Calculated properties

C15H13ClO5 in P-1 by r²SCAN+rVV10 -> mean Bader atomic volume of carbon 8.9 Å3, mean Bader atomic volume of hydrogen 6.5 Å3, mean Bader atomic volume of oxygen 15.3 Å3, mean Bader atomic volume of chlorine 30.2 Å3
trigonal Ca$_3$Ag$_2$Sn$_2$P$_4$ in No. 164 by rev-vdW-DF2 -> theoretical band-gap energy 0.00 eV
CaRhAuSi2 in I-4m2 by DFT-r2SCAN -> ⟨q$_{Bader}$⟩(Ca) 1.42 e, ⟨q$_{Bader}$⟩(Rh) -0.80 e, ⟨q$_{Bader}$⟩(Au) -1.11 e, ⟨q$_{Bader}$⟩(Si) 0.24 e
CaPtIn3 in I4mm by DFT-r2SCAN -> Im ε$_{inter}$ at ħω = 3 eV 14, Im ε$_{inter}$ at ħω = 5 eV 4.2
triclinic AuSeO$_3$ in No. 2, Cl on the O site, site multiplicity 2, Wyckoff letter i, coordinates 0.39, 0.06, 0.82 by r²SCAN+rVV10 with HSE06 band edges (remark: further charges may be stable) -> no. of unpaired electrons for defect charge +1 0.00, no. of unpaired electrons for defect charge 0 1, no. of unpaired electrons for defect charge -1 0.00
La2GaN3 in C2/c by DFT-r2SCAN -> vibrational free energy at 50 K 52 meV atom⁻¹, vibrational free energy at 100 K 50 meV atom⁻¹, vibrational free energy at 200 K 37 meV atom⁻¹, vibrational free energy at 298 K 16 meV atom⁻¹, vibrational free energy at 600 K -89 meV atom⁻¹, vibrational free energy at 1000 K -285 meV atom⁻¹
trigonal CsNaPaCl$_6$ in No. 163 by DFT-HSE06 -> theoretical minimum direct energy gap 3.48 eV
glassy tantalum hafnium strontium zirconium oxide (Hf/(Ta+Hf+Sr+Zr) = 0.3, Sr/(Ta+Hf+Sr+Zr) = 0.15, Zr/(Ta+Hf+Sr+Zr) = 0.13) by r²SCAN+rVV10 (remark: a learned potential made the glass) -> average Z*(Hf) 4.96 e, average Z*(O) -2.40 e, average Z*(Sr) 2.72 e, average Z*(Ta) 5.67 e, average Z*(Zr) 5.13 e
orthorhombic Sc$_6$Cu$_5$Ge in No. 71 by DFT-r2SCAN -> bare conduction-electron plasma energy E$_p$ 3.70 eV, lowest unscreened intraband plasma energy over electric-field directions 3.11 eV, energy of the lowest plasmon mode 13.13 eV, solar energy absorption of an opaque layer 47 %, luminous transmittance of a 10 nm thick film 42 %, width of the hyperbolic region 0.00 eV
hexagonal UReB$_3$ in No. 194, biaxially strained by +1.2% in the (0001) plane by DFT-HSE06 -> theoretical band-gap energy 0.00 eV
monoclinic C$_{17}$H$_{20}$Br$_2$O in No. 4 by r²SCAN+rVV10 shifted to the HSE06 gap -> lowest photon energy with direct absorption coefficient α$_{dir}$ ≥ 1 μm⁻¹ 4.35 eV, theoretical E$_{onset}$ − E$_g$ 0.84 eV, lowest photon energy with direct absorption coefficient α$_{dir}$ ≥ 10 μm⁻¹ 5.25 eV, direct absorption coefficient at 589 nm 0.00 per μm, ideal solar conversion efficiency of a 0.5 micron thick PV cell without phonon-assisted absorption 0.1 %
Sr2LaSb2 in P-3m1 by r²SCAN+rVV10 -> stiffness coefficient c$_{11}$ 59.6 GPa, stiffness coefficient c$_{12}$ 25.7 GPa, stiffness coefficient c$_{13}$ 32.4 GPa, stiffness coefficient c$_{33}$ 40.4 GPa, stiffness coefficient c$_{44}$ 30.0 GPa, stiffness coefficient c$_{14}$ -1.4 GPa
monoclinic MgZr$_2$Zn in No. 8 by DFT-r2SCAN -> modulus of the zinc nuclear quadrupole coupling e²Qq/h 12.1 MHz, highest Zn NQR frequency 3.61 MHz
tetragonal Lu$_2$CoGa$_8$ in No. 123 by DFT-r2SCAN -> shear modulus G 54.9 GPa, E-modulus 137 GPa, Poisson's ratio (μ) 0.25, volumetric mass density 8.61 g/cm3, hydrostatic bulk modulus 90.2 GPa, universal anisotropy factor A$_U$ 0.08
monoclinic Cs$_2$La$_2$PaSe$_6$ in No. 12 by r²SCAN+rVV10 -> effective electron mass in the b direction 2.9 m_0, electron effective mass m$_e$* at 6° from a 2.9 m_0, electron effective mass m$_e$* at 6° from the (001) normal 10 m_0
monoclinic KZrF$_5$·H$_2$O in No. 14 by DFT-r2SCAN -> mean Bader atomic volume of potassium 19.2 Å3, mean Bader atomic volume of zirconium 9.4 Å3, mean Bader atomic volume of oxygen 17.0 Å3, mean Bader atomic volume of hydrogen 1.8 Å3, mean Bader atomic volume of fluorine 14.7 Å3